Crystal; Space group; Functional; Result
GaMnRh; P63/mmc; DFT (r2SCAN); "volume of the unit cell (6 atoms) 85.08 Å³; volume per atom 14.18 Å³"
AgIn2Ni3Zr2; P-4m2; DFT (r2SCAN); "volume of the unit cell 131.1 Å³; number of formula units Z 1"